orthorhombic TaPt (Cmcm, No. 63), -3% (010) biaxial strain
functional: DFT (PBEsol)
average volume per atom: 16 A^3/atom

rhombohedral CdHg6Te7 (R3m, No. 160)
functional: DFT (PBEsol)
E_f: -0.2 eV per atom

monoclinic Rb2Tl2HgBr6 (C2/m, No. 12)
functional: r2SCAN+rVV10
average Rb Bader charge: 0.84 e
average Tl Bader charge: 0.67 e
average Hg Bader charge: 0.78 e
average Br Bader charge: -0.63 e

monoclinic PbSe3 (P2_1/m, No. 11)
functional: r2SCAN+rVV10 shifted to the HSE06 gap
calculated absorption onset relative to the band gap: 0.13 eV
photon energy hν at the 10 per micron onset of direct absorption: 0.93 eV
direct optical absorption coefficient α at λ = 589 nm: 31 per μm
ideal solar conversion efficiency of a 0.5 micron thick PV cell without phonon-assisted absorption: 12.7 %

monoclinic ZrSi2O6 (C2/c, No. 15), V_O, 8f site at (0.14, 0.5, 0.96), most favorable growth conditions for the defect
functional: r2SCAN with HSE06 band edges
remark: further charges may be stable
ΔHf (EF = E_VBM + Eg/2): 0.43 eV

LaCu2(10-11) [P6/mmm] on a GaN(10-10) [P6_3mc] substrate
functional: r2SCAN+rVV10
shortest film–substrate distance: 2.30 Å
dipole-induced potential shift at the interface: -1.74 eV

tetragonal Ti3RuZn4 (P4/mmm, No. 123)
functional: r2SCAN meta-GGA
density of states within about 0.2 eV of the Fermi energy: 0.820 states/eV per atom

orthorhombic BaPuO3
functional: r2SCAN meta-GGA
effective mass of electrons along the crystallographic c axis: 4.0 m_e
effective electron mass in the a direction: 4.4 m_e
electron effective mass along [010]: 6.2 m_e

Ir(111) on LaPO4(001) (monazite structure)
functional: r2SCAN+rVV10
remark: this method failed a lab check: a work of adhesion's change between two substrates
interfacial work of separation: 0.93 J/m2
metal–substrate work of adhesion Wa (not exceeding 2σ_metal): 0.93 J/m2
angle of contact: 133 degrees

ErCoB4 (Pbam), double counting: fixed, bands: r2scan, kelvin: 600, wavelength: 5000
functional: r2SCAN+DMFT at 600 K with a fixed double counting, paramagnetic, from the conductivity under 0.5 eV
DMFT plasma frequency from the optical conductivity below 0.5 eV: 3.12 eV

zinc-blende InP, Zn_i, in the growth limit that most favours this defect
functional: r2SCAN+rVV10 with HSE06 band edges
remark: further charges may be stable
ΔHf (EF = E_VBM + Eg/2): 1.36 eV

Mg(10-10) [P6_3/mmc] on a GaN(10-10) [P6_3mc] substrate
functional: r2SCAN+rVV10
shortest film–substrate distance: 2.01 Å
dipole-induced potential shift at the interface: -1.22 eV

Sc6PtSn2 (P-62m)
functional: r2SCAN meta-GGA
bare intraband plasma frequency ħω_p: 2.74 eV
smallest principal value of unscreened ħω_p: 1.48 eV
lowest plasmon energy: 13.94 eV
solar absorptance αs (opaque): 50 %
T_vis of a 10 nm film: 36 %
hyperbolic window width: 0.00 eV

cubic Rb2YbCuCl6 (Fm-3m, No. 225)
functional: r2SCAN+rVV10
Yb magnetic moment: 0.61 Bohr magnetons
Cu magnetic moment: 0.28 Bohr magnetons

Ru(10-11) [P6_3/mmc] on an Y2SiO5(11-1) [C2/c] substrate, fit 2
functional: r2SCAN+rVV10
remark: this method failed a lab check: work of separation
interfacial work of separation: 1.36 J/m2

hexagonal Hf4ZnGaN2 (P-6m2, No. 187), neutral V_Zn, 32-atom supercell, referenced to the pure elements
functional: HSE06 hybrid DFT
remark: doubtful: it includes the strain energy of another functional's geometry
E_form: 2.6 eV